Calculated properties

Task: estimate the r²SCAN+rVV10 result for C10H12N2O2 in P-1.
Answer: electron density of states mass 8.8 m_e, effective density of conduction states at 300 K 6.5e+20 per cm³, distance to the next conduction band 0.04 eV, hole mass 3.7 m_e, hole density of states mass 5.4 m_e and effective density of valence states at 300 K 3.1e+20 per cm³